First-principles data

compound & symmetry & case & theory & remark & result \\
\hline
ferroelectric orthorhombic zirconium dioxide & - & W$_{Zr}$ & DD-RSH-CAM & further charges may be stable & zero-phonon line for hole capture in charge state +1 3.37 eV; lattice relaxation energy for hole capture by the +1 charge state 1.09 eV; mean energy of the phonons coupled to hole capture by a centre of charge +1 77 meV; Huang–Rhys factor (lower bound) for hole capture in the +1 charge state 14.1 \\
InCuSiS$_{4}$ & I-4 & P$_{Si}$ & r2SCAN with HSE06 band edges & further charges may be stable & zero-phonon line for hole capture in charge state -1 2.05 eV; lattice relaxation energy for hole capture by the -1 charge state 0.59 eV; mean energy of the phonons coupled to hole capture by a centre of charge -1 24 meV; Huang–Rhys factor (lower bound) for hole capture in the -1 charge state 24.7; classical hole capture barrier (q = -1) 0.91 eV; free-to-bound emission peak (radiative hole capture, initial q = -1) 1.46 eV \\
gallium nitride & - & La$_{Ga}$ & r2SCAN with HSE06 band edges & - & ZPL energy for electron capture by the +1 charge state 2.86 eV; lattice relaxation energy for electron capture by the +1 charge state 0.48 eV; mean phonon energy E$_{ph}$ for capture of an electron by the +1 charge state 48 meV; lower limit of the Huang-Rhys parameter for electron capture at q = +1 10.2; configuration-coordinate crossing-point barrier for electron capture by the +1 charge state 2.92 eV; peak emission energy E$_{em}$ for electron capture at charge +1 (if radiative) 2.38 eV \\
Ge$_{2}$ON$_{2}$ & Cmc2$_{1}$ & N$_{Ge}$ & r2SCAN with HSE06 band edges & - & zero-phonon line for hole capture in charge state 0 2.32 eV; lattice relaxation energy for hole capture by the 0 charge state 0.81 eV; mean energy of the phonons coupled to hole capture by a centre of charge 0 84 meV; classical hole capture barrier (q = 0) 0.69 eV; free-to-bound emission peak (radiative hole capture, initial q = 0) 1.50 eV; emission FWHM at room temperature for hole capture in charge state 0 0.64 eV \\
ScI3 & R-3 & I vacancy & r2SCAN+rVV10 with HSE06 band edges & - & zero-phonon line for hole capture in charge state 0 2.29 eV; lattice relaxation energy for hole capture by the 0 charge state 0.40 eV; mean energy of the phonons coupled to hole capture by a centre of charge 0 23 meV; Huang–Rhys factor (lower bound) for hole capture in the 0 charge state 17.0; classical hole capture barrier (q = 0) 2.27 eV; free-to-bound emission peak (radiative hole capture, initial q = 0) 1.90 eV \\
AlLiSi$_{2}$O$_{6}$ & C2/c & V$_{Si}$ & r2SCAN with HSE06 band edges & further charges may be stable & ZPL energy for electron capture by the -3 charge state 3.55 eV; lattice relaxation energy for electron capture by the -3 charge state 1.50 eV; mean phonon energy E$_{ph}$ for capture of an electron by the -3 charge state 85 meV; lower limit of the Huang-Rhys parameter for electron capture at q = -3 17.7; configuration-coordinate crossing-point barrier for electron capture by the -3 charge state 0.70 eV; peak emission energy E$_{em}$ for electron capture at charge -3 (if radiative) 2.05 eV \\
thortveitite-type indium disilicate & - & N$_{O}$, on the 8j site with fractional coordinates 0.23, 0.16, 0.22 & r2SCAN with HSE06 band edges & further charges may be stable & zero-phonon line for hole capture in charge state -1 2.91 eV; lattice relaxation energy for hole capture by the -1 charge state 1.15 eV; mean energy of the phonons coupled to hole capture by a centre of charge -1 69 meV; Huang–Rhys factor (lower bound) for hole capture in the -1 charge state 16.6; free-to-bound emission peak (radiative hole capture, initial q = -1) 1.76 eV \\
MgP$_{2}$ & P4$_{3}$2$_{1}$2 & C$_{P}$, 8b position, fractional coordinates 0.02, 0.02, 0.63 & r2SCAN with HSE06 band edges & - & ZPL energy for electron capture by the 0 charge state 1.15 eV; lattice relaxation energy for electron capture by the 0 charge state 0.32 eV; mean phonon energy E$_{ph}$ for capture of an electron by the 0 charge state 47 meV; lower limit of the Huang-Rhys parameter for electron capture at q = 0 6.7; configuration-coordinate crossing-point barrier for electron capture by the 0 charge state 0.54 eV; peak emission energy E$_{em}$ for electron capture at charge 0 (if radiative) 0.83 eV \\
delta-germanium disulfide & I4$_{1}$/acd & S$_{Ge}$ & r2SCAN+rVV10 with HSE06 band edges & - & zero-phonon line for hole capture in charge state -1 1.93 eV; lattice relaxation energy for hole capture by the -1 charge state 0.72 eV; mean energy of the phonons coupled to hole capture by a centre of charge -1 13 meV; Huang–Rhys factor (lower bound) for hole capture in the -1 charge state 54.4; classical hole capture barrier (q = -1) 0.50 eV; free-to-bound emission peak (radiative hole capture, initial q = -1) 1.20 eV \\
Cd$_{3}$SeS$_{2}$ & Fdd2 & Li$_{Cd}$, 16b position, fractional coordinates 0.01, 0.42, 0.51 & r2SCAN+rVV10 with HSE06 band edges & further charges may be stable & ZPL energy for electron capture by the 0 charge state 1.62 eV; lattice relaxation energy for electron capture by the 0 charge state 0.57 eV; mean phonon energy E$_{ph}$ for capture of an electron by the 0 charge state 21 meV; lower limit of the Huang-Rhys parameter for electron capture at q = 0 27.5; configuration-coordinate crossing-point barrier for electron capture by the 0 charge state 0.48 eV; peak emission energy E$_{em}$ for electron capture at charge 0 (if radiative) 1.05 eV \\
CuY$_{3}$SiS$_{7}$ & P6$_{3}$ & V$_{Si}$ & r2SCAN with HSE06 band edges & further charges may be stable & zero-phonon line for hole capture in charge state -4 1.56 eV; lattice relaxation energy for hole capture by the -4 charge state 0.19 eV; mean energy of the phonons coupled to hole capture by a centre of charge -4 20 meV; Huang–Rhys factor (lower bound) for hole capture in the -4 charge state 9.4; classical hole capture barrier (q = -4) 2.53 eV; free-to-bound emission peak (radiative hole capture, initial q = -4) 1.37 eV \\
Ba4B2ON4 & Cmce & B vacancy & r2SCAN with HSE06 band edges & - & ZPL energy for electron capture by the +2 charge state 2.57 eV; lattice relaxation energy for electron capture by the +2 charge state 0.92 eV; mean phonon energy E$_{ph}$ for capture of an electron by the +2 charge state 128 meV; configuration-coordinate crossing-point barrier for electron capture by the +2 charge state 0.74 eV; peak emission energy E$_{em}$ for electron capture at charge +2 (if radiative) 1.65 eV \\